BiCu₂Pd₉ (space group P4/mmm)
functional: DFT-r2SCAN
Fermi-level DOS projected onto Pd 4d orbitals (per eV per Pd atom): 0.94
Fermi-level DOS projected onto Cu 3d orbitals (per eV per Cu atom): 0.18
Fermi-level DOS projected onto Bi 6s orbitals (per eV per Bi atom): 0.048
Fermi-level DOS projected onto Bi 6p orbitals (per eV per Bi atom): 0.36

Sn₈Pd₂Sb (space group P1)
functional: DFT-r2SCAN
principal EFG component V_zz at the Sb site: 8.59 ×10²¹ V/m²
η_Q(Sb): 0.74
Sb NQCC (absolute value): 113 MHz
position of the highest-frequency peak in the antimony NQR spectrum: 31.2 MHz

Sr2Zn6Si3 (space group P-62m)
functional: DFT-r2SCAN
Drude plasma energy ħΩ_p: 2.99 eV
Fermi velocity v_F (rms): 5.84 ×10⁵ m/s
resistivity–mean free path product (ρλ): 33.4 ×10⁻¹⁶ Ω m²
plasma frequency along the direction where it is lowest: 2.10 eV
maximum Drude plasma frequency: 4.25 eV
ρλ product along the best axis: 16.9 ×10⁻¹⁶ Ω m²

Ti6NiPd (space group Pm-3)
functional: DFT-PBEsol
incompressibility: 146 GPa

Cd₄MgO₅ (space group I-4)
functional: DFT-r2SCAN
incompressibility: 111 GPa

melt-quenched amorphous Al₀.₆₄Si₀.₂₆Sr₀.₁Ox
functional: r2SCAN with HSE06's shift
remark: a learned potential made the glass
calculated Tauc optical gap: 5.914 eV
refractive index at 633 nm: 1.608

YTi2Pd9 (space group P4/mmm)
functional: DFT-r2SCAN
color coordinate L*: 82
redness (a*): 4
CIELAB b*: 5
chroma C*: 6

AlGa₃Sb₄ (space group Amm2)
functional: DFT-PBEsol
mean atomic volume: 29 Å³/atom

Y6Ge3Se2S (space group C2/m), +1.5% biaxial strain in the (001) plane
functional: SevenNet-l3i5 (machine-learned potential)
min. optical phonon freq. at Γ (imag. as negative): 72.64 cm⁻¹

AlCo₅La₁₂ (space group C2/m)
functional: DFT-r2SCAN
mean atomic volume: 28 Å³/atom

Ag₅Mg₇Ca (space group Imm2)
functional: DFT-r2SCAN
color coordinate L*: 93
redness (a*): -1
CIELAB b*: 9
chroma C*: 9

SnCeNa₂Cl₈ (space group P2/m)
functional: r2SCAN+rVV10
absolute local spin moment on Ce including SOC: 0.71 μ_B
net spin moment with SOC: 0.62 μB per formula unit

BaPt2P3 (space group P21/c), Ba vacancy
functional: r2SCAN with HSE06 band edges
remark: further charges may be stable
(2+/0) defect level above the top of the valence band: 0.33 eV
(2+/0) defect level below the bottom of the conduction band: 0.14 eV

PtCu₂Y₂Ba₃O₁₀ (space group C2/m)
functional: DFT-r2SCAN
pressure coefficient dω/dp of the highest optical phonon: 5.8 cm-1/GPa
−d ln ω_max/d ln V: 1.05
minimum of −∂ln ω_i/∂ln V over modes with ω_i ≥ 50 cm-1: 0.59
bulk modulus of elasticity: 114 GPa

CuPbSF (space group P4/nmm)
functional: DFT-r2SCAN
energy separation between the two highest valence bands: 0.19 eV

ZrYSiAsS₂ (space group P4/nmm)
functional: DFT-r2SCAN
calculated E_gap: 0.0 eV

La3Ir2Al4 (space group C2/m)
functional: DFT-r2SCAN
Re ε_r at 633 nm wavelength: -1.9
absorptive part ε_2 of the complex permittivity for 633 nm light: 18

4H-silicon carbide, barium dopant on a carbon site, Wyckoff site 2b, x = 1/3, y = 2/3, z = 0.44
functional: r2SCAN with HSE06 band edges
remark: further charges may be stable
(+/0) defect level above the top of the valence band: 2.12 eV
(+/0) defect level below the bottom of the conduction band: 1.02 eV
(0/−) defect level below the bottom of the conduction band: 0.70 eV
(−/2−) defect level above the top of the valence band: 2.74 eV
(−/2−) defect level below the bottom of the conduction band: 0.41 eV

Tl2HgSnS4 (space group I-42m)
functional: r2SCAN+rVV10
minimum Sn–S interatomic distance: 2.42 Å
minimum Hg–S interatomic distance: 2.61 Å
minimum Tl–S interatomic distance: 3.27 Å

GeTe₂O₆ (space group P2₁/c)
functional: DFT-r2SCAN
density ρ: 5.10 g/cm3
signed distance to the hull of all other phases (positive above): -13 meV/atom
cohesive energy: 4.15 eV/atom

In₂Ag₂TeS₃ (space group C2)
functional: DFT-r2SCAN
maximum directional lattice thermal conductivity at 300 K from the Boltzmann transport equation with r2SCAN: 0.94 W m⁻¹ K⁻¹

Sc2AuSe (space group R-3m)
functional: DFT-r2SCAN
enthalpy of formation: -1.3 eV/atom

NiSi₂(111)/BaO₂(001) interface
functional: r2SCAN+rVV10
closest atomic contact across the interface: 1.56 Å
interfacial dipole energy: -0.21 eV

F-43m GaAs(110) on C2/c ZrMo2O8(001)
functional: r2SCAN+rVV10
ideal work of separation: 0.55 J m⁻²
closest atomic contact across the interface: 2.09 Å
interfacial dipole energy: 0.08 eV